{"formula": "BaSr3F8", "sg": "Pm-3m", "case": "La on Sr's site, in the growth that favours it most", "xc": "r2SCAN with HSE06 band edges", "remark": "further charges may be stable", "formation energy (charge +1, Fermi level at VBM) [eV]": -7.07}
{"formula": "SrMg₃Ni intermetallic", "sg": "Pm3̄m, #221", "xc": "r²SCAN", "bare intraband plasma frequency ħω_p [eV]": 4.15, "ħω of the lowest plasmon [eV]": 10.55, "fraction of incident sunlight absorbed by an opaque specimen [%]": 43, "light transmittance τ_v of a 10 nm layer [%]": 21, "absorptive part ε_2 of the interband dielectric function averaged from 800 to 2500 nm": 18}
{"formula": "FeSO₃", "sg": "Pnma, #62", "xc": "r2SCAN+U", "maximum local spin magnetic moment μ_spin within a sphere [Bohr magnetons]": 3.48, "average spin splitting in the highest 1 eV of occupied states [eV]": 0.016, "average spin splitting within 1 eV above the conduction band minimum [eV]": 0.010, "altermagnetic stabilisation energy, min E_other − min E_AM [meV per magnetic atom]": 0.8}
{"formula": "double perovskite Sr₂InTaO₆", "case": "tin-on-indium substitution", "xc": "HSE06", "(+1/−1) CTL above the VBM [eV]": 4.63, "(+1/−1) CTL below the CBM [eV]": 1.21}
{"formula": "vanadium zinc nitride (V₆Zn₂N)", "sg": "P4/mmm, #123", "xc": "PBEsol", "DOS near E_F (about ±0.2 eV) [states/eV per atom]": 0.865}
{"formula": "Rb₂PbCl₂F₄", "sg": "I4/mmm, #139", "xc": "r2SCAN+rVV10 shifted to the HSE06 gap", "n_⊥c (λ = 589 nm)": 1.51, "n (E ∥ c, λ = 589 nm)": 1.64}
{"formula": "NaCoPO₄", "sg": "P2₁/c, #14", "xc": "r2SCAN+U shifted to the HSE06 gap", "refractive index in the long-wavelength limit": 1.57, "ε_∞": 2.47, "n at 589 nm": 1.59, "Δn (long-wavelength limit)": 0.001, "birefringence at 589 nm": 0.002, "reciprocal dispersive power": 52}
{"formula": "LiTiPtAl intermetallic", "sg": "F4̄3m, #216", "xc": "LDA", "V/N [Å3/atom]": 14}
{"formula": "K₃DySb₂O₆", "sg": "P3̄m1, #164", "xc": "a model fitted to full electron-phonon transport (PBEsol, on bands fitted to HSE06's)", "maximum n-type power factor (direction-averaged, from a model fitted to full matrix elements) [μW/(cm K²)]": 3.1}
{"formula": "Ga₃Al₃As₂Sb₄", "sg": "P3m1, #156", "case": "-2.4% biaxial strain in the (10-10) plane, other dimensions held", "xc": "optPBE-vdW", "total energy per atom referenced to zero strain [meV/atom]": 13.27, "average in-plane stress (σ_xx + σ_yy)/2 (tensile > 0) [GPa]": -3.250}
{"formula": "Ni₃Zn₂Ga intermetallic", "sg": "P4/mmm, #123", "xc": "r²SCAN", "spectral width of the indefinite-permittivity range [eV]": 0.00, "absorptive part ε_2 of the interband dielectric function averaged from 800 to 2500 nm": 20}
{"formula": "SmNi2As2", "sg": "I4/mmm", "xc": "r²SCAN", "number of electrons in occupied 4p states per As atom": 3.7, "As 4p-band center vs. E_F (occupied states) [eV]": -4.79}